Computed values

Ag6ZnSb (No. 2); DFT (r2SCAN); plasma frequency 5.05 eV; r.m.s. Fermi speed 8.44 ×10⁵ m/s; figure of merit ρ0λ 17.5 ×10⁻¹⁶ Ω m²; minimum unscreened plasma frequency 4.20 eV; ωp,max 5.75 eV; product of bulk resistivity and mean free path (ρ0λ) along the optimal axis 13.7 ×10⁻¹⁶ Ω m²
calcium scandium oxide (CaSc2O4) (No. 63); DFT (r2SCAN); electron Fröhlich coupling constant 2.49; e⁻ polaron binding energy 198 meV; electron polaron mass 1.5 mₑ; hole Fröhlich coupling constant 4.04; hole polaron binding energy 337 meV; averaged LO-phonon energy ELO 77 meV
ZnAl2SeS3 (No. 1); DFT (r2SCAN); second-order elastic constant C24 -3.6 GPa; second-order elastic constant C25 -0.4 GPa; second-order elastic constant C26 1.1 GPa; second-order elastic constant C34 -3.4 GPa; second-order elastic constant C35 -2.9 GPa; second-order elastic constant C36 0.2 GPa
CsCo2PaO6 (Cmcm); r²SCAN+U; net magnetic moment μ 0.00 μB per atom
ZnNiPt2O6 (No. 65); r²SCAN+U; volume 10.6 A^3/atom
CsCu2Br2Cl (No. 63); hybrid DFT (HSE06); theoretical minimum vertical gap between the valence and conduction bands 3.28 eV; theoretical SOC-corrected band gap 3.26 eV
RaTaSe3 (P63/mmc); r²SCAN+rVV10; G-modulus 20 GPa; Young's modulus 53 GPa
SrPtGe (No. 187); DFT (r2SCAN); ⟨V_Bader⟩(Sr) 19.1 Å3; ⟨V_Bader⟩(Pt) 30.3 Å3; ⟨V_Bader⟩(Ge) 23.0 Å3
La2FeNiSi2 (No. 49), double counting: fixed, kelvin: 600; PBEsol+DMFT at 600 K with a fixed double counting; magnetic-ion PDOS normalized to the total DOS at the poorer DMFT gap edge (0 when the gap is absent or determined by a wide band) 0.00 %
Hf4MoWSi4 (No. 83); DFT-PBEsol; volume 16.3 A^3/atom
FeNi2Pd6 (P-3); DFT (r2SCAN); plasma frequency 5.10 eV; r.m.s. Fermi speed 4.60 ×10⁵ m/s; figure of merit ρ0λ 11.5 ×10⁻¹⁶ Ω m²; minimum unscreened plasma frequency 4.55 eV; ωp,max 6.05 eV; product of bulk resistivity and mean free path (ρ0λ) along the optimal axis 7.63 ×10⁻¹⁶ Ω m²
MgCd2S3 (No. 36); DFT (r2SCAN); vib. free energy (50 K) 36 meV atom⁻¹; vib. free energy (100 K) 32 meV atom⁻¹; vib. free energy (200 K) 13 meV atom⁻¹; vib. free energy (298 K) -16 meV atom⁻¹; vib. free energy (600 K) -147 meV atom⁻¹; vib. free energy (1000 K) -379 meV atom⁻¹
Rh2ZrAl (No. 123); DFT (r2SCAN); plasma frequency 5.53 eV; r.m.s. Fermi speed 6.01 ×10⁵ m/s; figure of merit ρ0λ 10.4 ×10⁻¹⁶ Ω m²; minimum unscreened plasma frequency 4.99 eV; ωp,max 6.48 eV; product of bulk resistivity and mean free path (ρ0λ) along the optimal axis 7.86 ×10⁻¹⁶ Ω m²
Ta2Co3Si (P63/mmc); DFT (r2SCAN); formation enthalpy -0.40 eV atom⁻¹
Nb6I13F (No. 9), (021)-oriented surface; r²SCAN+rVV10 (remark: may be polar); surface formation energy 0.20 J m-2
Cu2HgSiS3Se (No. 8); TM; formation enthalpy -0.34 eV atom⁻¹
Sb3NS3 (No. 176); r²SCAN+rVV10 shifted to the HSE06 gap; refractive index perpendicular to the c axis at 589 nm 3.16; c-axis refractive index at 589 nm 2.35
Sr2NiSn6 (No. 164); DFT (r2SCAN); NN Ni–Sn separation 2.63 Å; NN Sr–Sn separation 3.45 Å
Sc2Zr3Sn4 (No. 14); DFT (r2SCAN); formation enthalpy -0.65 eV atom⁻¹
YGaSi (Imma); DFT (r2SCAN); real part of the relative permittivity at 633 nm 1.2; optical dielectric constant (imaginary part, 633 nm) 20
LaPdP (No. 194); DFT (r2SCAN); G-modulus 47.8 GPa; Young's modulus 125 GPa; transverse contraction ratio 0.31; D_calc 7.24 g cm⁻³; bulk modulus of elasticity 107 GPa; elastic anisotropy (universal index) 0.14
Cd4B6O13 (I-43m); hybrid DFT (HSE06); theoretical minimum vertical gap between the valence and conduction bands 4.31 eV; theoretical SOC-corrected band gap 4.20 eV
Sn2WO5 (No. 14); r²SCAN+rVV10; average second-order on-site IFC of Sn atoms 150 N/m; average second-order on-site IFC of W atoms 724 N/m; average second-order on-site IFC of O atoms 224 N/m
AgInSeTe (No. 160); DFT-PBEsol; formation enthalpy -0.22 eV atom⁻¹